Sr3Al3Si2SbO14 (space group P321, no. 150); HSE06+BSE; binding energy Eb of the lowest-energy direct exciton 1.286 eV; photon energy of the first optically allowed exciton resonance 4.767 eV; refractive index n at 589 nm with electron-hole interaction 1.755
HAlSeO5 (space group C2/c, no. 15); HSE06+BSE; binding energy Eb of the lowest-energy direct exciton 1.571 eV; refractive index n at 589 nm with electron-hole interaction 1.743